crystal; symmetry; system; method; remark; result
chalcopyrite AgAlSe2; -; magnesium incorporated on the aluminum sublattice; r²SCAN with HSE06 band edges; -; "E(0/-1) - E_VBM 0.18 eV; E_CBM - E(0/-1) 2.13 eV"
Al5C3N; P63mc; C vacancy, site 2b at 1/3 2/3 0.98; DD-RSH-CAM; further charges may be stable; "E(+2/+1) - E_VBM 1.50 eV; E_CBM - E(+2/+1) 0.39 eV; E(+1/0) - E_VBM 1.63 eV; E_CBM - E(+1/0) 0.26 eV"